Q: What does rVV10 give for ScSiSe$_{3}$ (space group R-3)?
A: The elastic tensor component C$_{33}$ is 37.58 GPa, the elastic tensor component C$_{44}$ is 9.10 GPa and the ν$_{VRH}$ is 0.259.